First-principles data

* Na4MgSi2Se6 (C2): r2SCAN meta-GGA hydrostatic pressure coefficient of the energy gap 28.9 meV/GPa, computed dE_g/d ln V -0.91 eV, modulus of hydrostatic compression 31.3 GPa
* Bi2AlCrO6 (R3): r2SCAN+U hydrostatic pressure coefficient of the energy gap -8.6 meV/GPa, computed dE_g/d ln V 1.14 eV, computed hydrostatic deformation potential of the lowest direct gap (dE/d ln V) 1.05 eV, log-log slope of magnetic moment versus volume 0.13, modulus of hydrostatic compression 133 GPa
* rhombohedral ordered Hg0.5Zn0.5S (R3m): r2SCAN meta-GGA hydrostatic pressure coefficient of the energy gap 31.0 meV/GPa, computed dE_g/d ln V -2.03 eV, computed hydrostatic deformation potential of the lowest direct gap (dE/d ln V) -2.03 eV, modulus of hydrostatic compression 65.6 GPa
* triclinic Ag2BaGeTeSe3 (P1): r2SCAN+rVV10 hydrostatic pressure coefficient of the energy gap -75.4 meV/GPa, computed dE_g/d ln V 2.37 eV, computed hydrostatic deformation potential of the lowest direct gap (dE/d ln V) 2.37 eV, modulus of hydrostatic compression 31.5 GPa
* monoclinic AlMnBaF7 (C2/c): r2SCAN+U hydrostatic pressure coefficient of the energy gap 18.0 meV/GPa, computed dE_g/d ln V -1.32 eV, computed hydrostatic deformation potential of the lowest direct gap (dE/d ln V) -0.96 eV, log-log slope of magnetic moment versus volume 0.02, modulus of hydrostatic compression 73.7 GPa
* monoclinic MgBaB2O5 (C2): r2SCAN meta-GGA hydrostatic pressure coefficient of the energy gap 94.1 meV/GPa, computed dE_g/d ln V -4.94 eV, computed hydrostatic deformation potential of the lowest direct gap (dE/d ln V) -5.44 eV, modulus of hydrostatic compression 52.5 GPa
* tetragonal MoZrO4 (I41/amd): r2SCAN+U hydrostatic pressure coefficient of the energy gap 0.8 meV/GPa, computed dE_g/d ln V -0.21 eV, computed hydrostatic deformation potential of the lowest direct gap (dE/d ln V) -1.13 eV, log-log slope of magnetic moment versus volume 0.32, modulus of hydrostatic compression 270 GPa
* rhombohedral PbLiF3 (R3c): r2SCAN meta-GGA hydrostatic pressure coefficient of the energy gap -58.2 meV/GPa, computed dE_g/d ln V 2.40 eV, computed hydrostatic deformation potential of the lowest direct gap (dE/d ln V) 2.40 eV, modulus of hydrostatic compression 41.3 GPa
* monoclinic Cr3NaO8 (C2/m): r2SCAN+U hydrostatic pressure coefficient of the energy gap -0.7 meV/GPa, computed dE_g/d ln V 0.03 eV, computed hydrostatic deformation potential of the lowest direct gap (dE/d ln V) 0.65 eV, log-log slope of magnetic moment versus volume 0.01, modulus of hydrostatic compression 36.9 GPa
* rhombohedral Tb2Cs3Br9 (R-3c): r2SCAN+rVV10 (remark: 4f levels left out) hydrostatic pressure coefficient of the energy gap -115 meV/GPa, computed dE_g/d ln V 1.87 eV, computed hydrostatic deformation potential of the lowest direct gap (dE/d ln V) 1.87 eV, modulus of hydrostatic compression 16.3 GPa
* half-Heusler PtHfGe: r2SCAN meta-GGA hydrostatic pressure coefficient of the energy gap 11.1 meV/GPa, computed dE_g/d ln V -1.83 eV, computed hydrostatic deformation potential of the lowest direct gap (dE/d ln V) -9.16 eV, modulus of hydrostatic compression 164 GPa
* triclinic K2Ni(H2P2O7)2·2H2O (P-1): r2SCAN+U hydrostatic pressure coefficient of the energy gap 1.9 meV/GPa, computed dE_g/d ln V -0.05 eV, computed hydrostatic deformation potential of the lowest direct gap (dE/d ln V) -0.78 eV, log-log slope of magnetic moment versus volume -0.02, modulus of hydrostatic compression 24.7 GPa
* Ba2Ca(BO3)2 (C2/m): r2SCAN meta-GGA hydrostatic pressure coefficient of the energy gap 45.9 meV/GPa, computed dE_g/d ln V -3.64 eV, computed hydrostatic deformation potential of the lowest direct gap (dE/d ln V) -3.64 eV, modulus of hydrostatic compression 79.2 GPa
* tetragonal Zr2Ba3S7 (I4/mmm): r2SCAN+rVV10 hydrostatic pressure coefficient of the energy gap -24.8 meV/GPa, computed dE_g/d ln V 1.66 eV, computed hydrostatic deformation potential of the lowest direct gap (dE/d ln V) 2.28 eV, modulus of hydrostatic compression 67.1 GPa
* BaCaTa2O7 (Immm): r2SCAN meta-GGA hydrostatic pressure coefficient of the energy gap 11.9 meV/GPa, computed dE_g/d ln V -1.59 eV, computed hydrostatic deformation potential of the lowest direct gap (dE/d ln V) -0.11 eV, modulus of hydrostatic compression 133 GPa
* pyrite FeS2: r2SCAN meta-GGA hydrostatic pressure coefficient of the energy gap -13.0 meV/GPa, computed dE_g/d ln V 2.02 eV, computed hydrostatic deformation potential of the lowest direct gap (dE/d ln V) 1.81 eV, modulus of hydrostatic compression 155 GPa [measured: pressure slope of the gap = -11.3 meV/GPa (pyrite, linear decrease up to 28 GPa), bulk modulus = 142.7 GPa (pyrite, 298 K, adiabatic, from single-crystal constants)]